Rb2AgMg2F7 in I4/mmm was studied in r2SCAN, where its conduction-band density-of-states effective mass equals 0.82 m_e, its effective conduction band density of states (300 K) equals 1.9e+19 per cm³, its energy difference between the first and second conduction bands equals 2.48 eV, its mh equals 4.1 m_e, its valence band DOS mass equals 7.4 m_e and its effective DOS Nv (T = 300 K) equals 5e+20 per cm³.
Mo2SiC in Imm2 was studied in PBEsol, where its lowest Γ-point phonon frequency excluding acoustic modes (imaginary reported as negative) equals 172.4 1/cm.
P-type carriers in Ga2S3 in Cm was studied in r²SCAN + SOC, where its thermopower S with 1e+18 carriers/cm³ at 300 K equals 632 μV/K, its thermopower S with 1e+19 carriers/cm³ at 300 K equals 433 μV/K, its thermopower S with 1e+20 carriers/cm³ at 300 K equals 236 μV/K and its thermopower S with 1e+21 carriers/cm³ at 300 K equals 62 μV/K.
AgCrF4 in Pmna was studied in r²SCAN+U, where its electron effective mass along the c axis equals 1.4 m_e and its me* along a equals 1.6 m_e.
Within r2SCAN, RuIr2Cu in P4/mmm is found to have an absolute value of the nuclear quadrupole coupling constant of copper of 4.29 MHz and a highest nuclear quadrupole resonance frequency of copper of 2.14 MHz.
CuZnPtO4 in Imma (at 300 K) was studied in r2SCAN, where its cutoff frequency for 50% of the phonon heat transport equals 59 1/cm and its cutoff frequency for 90% of the phonon heat transport equals 137 1/cm.
Within r2SCAN, Zr2NbSn in P4/mmm is found to have an optical reflectivity R at 450 nm of 54 %, an optical reflectivity R at 550 nm of 53 %, an optical reflectivity R at 633 nm of 51 % and an optical reflectivity R at 650 nm of 52 %.
Within r2SCAN, Ta4CuPtAl4 in Amm2 (remark: without LO-TO splitting) is found to have a highest phonon wavenumber at q = 0 (without LO–TO splitting) of 360 1/cm.